Computed values

| crystal | symmetry | case | theory | adsorption energy of CO by HSE06+D4 [eV] |
|---|---|---|---|---|
| Sc2HfGe4Se9 | P-1 | (-111) surface, slab: large | the study of adsorption in HSE06+D4 (starting from r2SCAN+rVV10's structures) | -0.75 |